First-principles data

Task: estimate the AMSET without the carriers' screening of phonons (r2SCAN's bands fitted to HSE06's, with spin-orbit coupling) result for zinc-blende Sn0.5Si0.5 (temperature: 600, bands: hse06, carriers: electrons, doping: 19).
Answer: polar optical phonon (POP) fraction of intrinsic electron scattering at 600 K 16 %, 1/τ_POP (electrons, pure crystal, 600 K) 2.1 per ps, electrical conductivity at an electron concentration of 10¹⁹ cm⁻³ and 600 K (AMSET) 438 S/cm and thermoelectric power from AMSET for 10¹⁹ electrons/cm³ at 600 K -412 μV K⁻¹

Task: estimate the AMSET without the carriers' screening of phonons (r2SCAN's bands fitted to HSE06's, with spin-orbit coupling) result for Li5SrMgBi2Sb in R3m.
Answer: polar optical phonon (POP) fraction of intrinsic electron scattering at 600 K 89 %, n-type power factor anisotropy at 600 K (AMSET, best-axis peak over worst-axis value at the same doping) 22.6, maximum n-type power factor along the best axis at 600 K (AMSET) 35.6 μW/(cm K²), electrical conductivity at an electron concentration of 10¹⁹ cm⁻³ and 600 K (AMSET) 44 S/cm and AMSET carrier mobility at an n-type doping level of 10¹⁹ cm⁻³ and T = 600 K 24 cm²/(V s)